cation-ordered rock-salt lithium orthoniobate, Nb_Li center | DD-RSH-CAM | transition level above valence band (-1/-2) 6.01 eV | transition level below conduction band (-1/-2) 1.36 eV | transition level above valence band (-2/-3) 6.10 eV | transition level below conduction band (-2/-3) 1.27 eV | transition level above valence band (-3/-4) 6.42 eV | transition level below conduction band (-3/-4) 0.95 eV
Ba3SrPa2O9 (space group C2) | DFT (r2SCAN) | elastic constant (C46) -3.3 GPa
MnCaC (space group #129) | r2SCAN+rVV10 | mean Bader charge (Ca) 1.14 e | mean Bader charge (Mn) 0.75 e | mean Bader charge (C) -1.69 e
CuNbTaHf (space group #216) | DFT (r2SCAN) | formation energy 0.11 eV/atom